Within HSE06, SnO2 (Pbcn) is found to have a theoretical electronic band gap of 3.02 eV. As measured, SnO2 (phase not stated) has a band gap of 3.6 eV (macroscopic bulk). Within TASK, AuAg3 (P63/mmc) is found to have a theoretical electronic band gap of 0.00 eV. InGaF6 (P-31c) was studied in r2SCAN, where its theoretical electronic band gap equals 5.44 eV. Ag2HgSiSeS3 (Cm) was studied in G0W0 with spin-orbit coupling, where its theoretical electronic band gap equals 1.48 eV. CrB-type NiB was studied in LDA (VWN), where its theoretical electronic band gap equals 0.00 eV. When NiB (Cmcm) is measured, the band gap is 0 eV (metallic, no gap). alpha-NaBH4 (F-43m) was studied in DSH, where its theoretical electronic band gap equals 10.04 eV. Sr3GeO (Pnma) (-1.2% uniaxial strain along [010]) was studied in HSE06 (remark: doubtful: the k-mesh, or the interpolation on it, may be too coarse), where its theoretical electronic band gap equals 0.89 eV. Ti3WIn2 (P4/mmm) was studied in PBEsol, where its theoretical electronic band gap equals 0.00 eV. Within r2SCAN+U, Fr3Co2F7 (I4/mmm) is found to have a theoretical electronic band gap of 3.94 eV. Within HSE06, BaScPd2Sb2 (P-3m1) is found to have a theoretical electronic band gap of 0.00 eV. Within r2SCAN, MgBePo2 (P-4m2) is found to have a theoretical electronic band gap of 1.53 eV. Ba2Co2AlF11 (P32) was studied in r2SCAN+U, where its theoretical electronic band gap equals 3.85 eV.